| compound | space group | system | method | remark | result | measured |
|---|---|---|---|---|---|---|
| LiH2PO2 | C2/m, No. 12 | p-type carriers | HSE06 + spin-orbit coupling | - | thermopower at 300 K for a doping level of 1e+18 cm⁻³ 719 μV K⁻¹; thermopower at 300 K for a doping level of 1e+19 cm⁻³ 520 μV K⁻¹; thermopower at 300 K for a doping level of 1e+20 cm⁻³ 324 μV K⁻¹; thermopower at 300 K for a doping level of 1e+21 cm⁻³ 144 μV K⁻¹ | - |
| Au2Ag2Sn3 | Amm2, No. 38 | - | HSE03 | - | calculated electronic band gap 0.0 eV | - |
| Co3InSnS2 | R-3m, No. 166 | - | r2SCAN | - | electron mass m* in the basal (ab) plane 3.4 m0; c-axis electron effective mass 1.2 m0 | - |
| Sr2MnSbO6 | I4/m, No. 87 | - | HSE06 | - | calculated smallest direct gap 2.82 eV; calculated SOC-corrected band gap 2.01 eV | - |
| CuMgO2 | I41/amd | at 300 K | r2SCAN | - | median group velocity of heat-carrying phonons along the direction of lowest thermal conductivity 2.4 km s⁻¹; median τph (heat carriers, lowest-κ direction) 17 ps | - |
| LiRhF6 | R-3, No. 148 | (10-14) slab, outermost layer F, subsurface F | r2SCAN | - | calculated band gap at the surface 0.32 eV | - |
| CuSb3(PO4)6 | R3, No. 146 | - | r²SCAN shifted to the HSE06 gap | - | ordinary-ray index of refraction at a wavelength of 589 nm 1.80; real part of the refractive index for E ∥ c at 589 nm 1.79 | - |
| Sr3Mg2P4 | C2/m | - | r2SCAN | - | energy above the hull (EAH) 47 meV atom⁻¹; E_coh 3.63 eV/atom; density ρ 3.27 g/cc | - |
| LiBiTi2O6 | P4mm, No. 99 | - | CAM-B3LYP+SOC | - | calculated electronic band gap 6.7 eV | - |
| NbFe6P4 | P-6m2, No. 187 | - | r2SCAN | - | Nb 4d orbital occupancy per atom 4.4; Nb 4d-band center vs. EF (occupied states) -3.26 eV; Fe 3d orbital occupancy per atom 6.9; Fe 3d-band center vs. EF (occupied states) -2.63 eV; P 3p orbital occupancy per atom 3.7; P 3p-band center vs. EF (occupied states) -5.60 eV | - |
| Cu2InAlTe4 | I-42m, No. 121 | p-type carriers | HSE06 + spin-orbit coupling | - | thermopower at 300 K for a doping level of 1e+18 cm⁻³ 445 μV K⁻¹; thermopower at 300 K for a doping level of 1e+19 cm⁻³ 252 μV K⁻¹; thermopower at 300 K for a doping level of 1e+20 cm⁻³ 95 μV K⁻¹; thermopower at 300 K for a doping level of 1e+21 cm⁻³ 29 μV K⁻¹ | - |
| C14H15Cl2HgN3 | P-1, No. 2 | - | r²SCAN+rVV10 | - | formation enthalpy -0.1 eV/atom | - |
| LaCo | R-3m, No. 166 | - | r2SCAN | doubtful: the average over energy may be far from the value at the Fermi level itself, and can even change the other way | DOS within ~0.2 eV of EF 1.399 states/eV per atom | - |
| CuMn2O4 | Imma | - | r²SCAN+U | - | shear modulus G 58.7 GPa; modulus of elasticity 157 GPa; Poisson ratio (ν) 0.34; density ρ 5.37 g/cc; inverse volume compressibility 164 GPa; universal anisotropic index 0.67 | CuMn2O4 (Fd-3m): bulk modulus = 198 GPa; CuMn2O4 (Fd-3m): density = 5.01 g/cm³ |
| Rb4LiCe3S8 | R-3m, No. 166 | - | r²SCAN+rVV10 | - | cell volume per atom 28 Å^3/atom | - |
| Cs2NaNbOF5 | I4mm, No. 107 | -0.5% uniaxial strain along [110] | r2SCAN | - | calculated electronic band gap 0.0 eV | - |